Simulation summary

Task: estimate the DFT-r2SCAN result for CsCl-type caesium iodide (Pm3̄m).
Answer: unit cell volume (Z = 1) 98.22 Å³

Q: What does DFT-r2SCAN give for SnSeS (I2₁2₁2₁)?
A: The cell volume is 369.6 Å³ and the number of atoms in the cell is 12.